Computed values

According to r2SCAN shifted to the HSE06 gap, NdSmO2(O2) (Cm) has a long-wavelength index of refraction of 1.95, a high-frequency relative permittivity of 3.82, an index of refraction n for 589 nm light of 1.98, a double refraction at long wavelengths of 0.109, a birefringence Δn at 589 nm of 0.117 and an Abbe value of 44.
At the r2SCAN+U shifted to the HSE06 gap level, AlCrNbO6 (P4_2nm) shows a long-wavelength index of refraction of 2.50, a high-frequency relative permittivity of 6.26, an index of refraction n for 589 nm light of 2.89, a double refraction at long wavelengths of 0.010, a birefringence Δn at 589 nm of 0.309 and a direct optical absorption onset E_onset at 1 μm⁻¹ of 1.67 eV.
At the r2SCAN shifted to the HSE06 gap level, PbMg(BO3)2 (R-3) shows a long-wavelength index of refraction of 1.92, a high-frequency relative permittivity of 3.67, an index of refraction n for 589 nm light of 1.97, a double refraction at long wavelengths of 0.141, a birefringence Δn at 589 nm of 0.164 and an Abbe value of 23.
According to r2SCAN shifted to the HSE06 gap, PbGa2O5 (Cmcm) has a long-wavelength index of refraction of 2.07, a high-frequency relative permittivity of 4.28, an index of refraction n for 589 nm light of 2.17, a double refraction at long wavelengths of 0.175, a birefringence Δn at 589 nm of 0.222 and a direct optical absorption onset E_onset at 1 μm⁻¹ of 2.87 eV.
At the r2SCAN shifted to the HSE06 gap level, AgRuF5 (C2/c) shows a long-wavelength index of refraction of 1.82, a high-frequency relative permittivity of 3.32, an index of refraction n for 589 nm light of 1.99, a double refraction at long wavelengths of 0.141, a birefringence Δn at 589 nm of 0.222 and a direct optical absorption onset E_onset at 1 μm⁻¹ of 2.49 eV.
At the r2SCAN+U shifted to the HSE06 gap level, TiNbO4 (P2_1/c) shows a long-wavelength index of refraction of 2.50, a high-frequency relative permittivity of 6.26, an index of refraction n for 589 nm light of 3.11, a double refraction at long wavelengths of 0.298, a birefringence Δn at 589 nm of 1.016 and a direct optical absorption onset E_onset at 1 μm⁻¹ of 1.32 eV.
At the r2SCAN+U shifted to the HSE06 gap level, Ba3NiNb2O9 (P-3m1) shows a long-wavelength index of refraction of 2.15, a high-frequency relative permittivity of 4.63, an index of refraction n for 589 nm light of 2.21, a double refraction at long wavelengths of 0.020, a birefringence Δn at 589 nm of 0.022 and an Abbe value of 28.
At the r2SCAN+rVV10 shifted to the HSE06 gap level, Cd(BF4)I (C2/m) shows a long-wavelength index of refraction of 1.69, a high-frequency relative permittivity of 2.85, an index of refraction n for 589 nm light of 1.72, a double refraction at long wavelengths of 0.225, a birefringence Δn at 589 nm of 0.260 and an Abbe value of 27.
According to r2SCAN+rVV10 shifted to the HSE06 gap, Cs2KTaPo4 (I-42m) has a long-wavelength index of refraction of 2.43, a high-frequency relative permittivity of 5.91, an index of refraction n for 589 nm light of 2.95, a double refraction at long wavelengths of 0.026, a birefringence Δn at 589 nm of 0.057 and a direct optical absorption onset E_onset at 1 μm⁻¹ of 1.79 eV.
At the r2SCAN shifted to the HSE06 gap level, Pb4Zr3TiO12 (P1) shows a long-wavelength index of refraction of 2.34, a high-frequency relative permittivity of 5.46, an index of refraction n for 589 nm light of 2.42, a double refraction at long wavelengths of 0.049, a birefringence Δn at 589 nm of 0.059 and an Abbe value of 22.
At the r2SCAN+rVV10 shifted to the HSE06 gap level, Rb2SCl4 (I4/mmm) shows a long-wavelength index of refraction of 1.84, a high-frequency relative permittivity of 3.38, an index of refraction n for 589 nm light of 1.91, a double refraction at long wavelengths of 0.413, a birefringence Δn at 589 nm of 0.486 and an Abbe value of 17.
According to r2SCAN+U shifted to the HSE06 gap, KUGeO5 (C2/c) has a long-wavelength index of refraction of 1.83, a high-frequency relative permittivity of 3.35, an index of refraction n for 589 nm light of 1.86, a double refraction at long wavelengths of 0.068, a birefringence Δn at 589 nm of 0.073 and an Abbe value of 35.
According to r2SCAN+rVV10 shifted to the HSE06 gap, K5LiBr6 (C2/m) has a long-wavelength index of refraction of 1.64, a high-frequency relative permittivity of 2.69, an index of refraction n for 589 nm light of 1.66, a double refraction at long wavelengths of 0.000, a birefringence Δn at 589 nm of 0.000 and an Abbe value of 38.
According to r2SCAN+rVV10 shifted to the HSE06 gap, Tl4Nd3TmS8 (R-3m) has a long-wavelength index of refraction of 2.59, a high-frequency relative permittivity of 6.70, an index of refraction n for 589 nm light of 2.78, a double refraction at long wavelengths of 0.045, a birefringence Δn at 589 nm of 0.062 and a direct optical absorption onset E_onset at 1 μm⁻¹ of 2.96 eV.
According to r2SCAN+rVV10 shifted to the HSE06 gap, C6H8Cl2F3N3 (Cmcm) has a long-wavelength index of refraction of 1.74, a high-frequency relative permittivity of 3.01, an index of refraction n for 589 nm light of 1.78, a double refraction at long wavelengths of 0.249, a birefringence Δn at 589 nm of 0.289 and an Abbe value of 24.
According to r2SCAN+rVV10 shifted to the HSE06 gap, BaCdSb (C2/m) has a long-wavelength index of refraction of 3.49, a high-frequency relative permittivity of 12.2, an index of refraction n for 589 nm light of 4.74, a double refraction at long wavelengths of 0.390, a birefringence Δn at 589 nm of 1.240 and a direct optical absorption onset E_onset at 1 μm⁻¹ of 1.17 eV.